Calculated properties

glassy Si–Mg–Ti–O–N (20.3 at.% Si, 17.9 at.% Mg, 3.3 at.% Ti, 45 at.% O and 13.4 at.% N) / r2SCAN meta-GGA (remark: a learned potential made the glass) / calculated band gap including tail states: 2.571 eV
glassy Si–Ti–O–N (32.1 at.% Si, 3.2 at.% Ti, 53.1 at.% O and 11.7 at.% N) / HSE06 hybrid DFT (remark: a learned potential made the glass) / calculated band gap including tail states: 3.509 eV
glassy Si–La–Al–O (21.7 at.% Si, 8.2 at.% La, 5.7 at.% Al and 64.3 at.% O) / HSE06 hybrid DFT (remark: a learned potential made the glass) / calculated band gap including tail states: 5.676 eV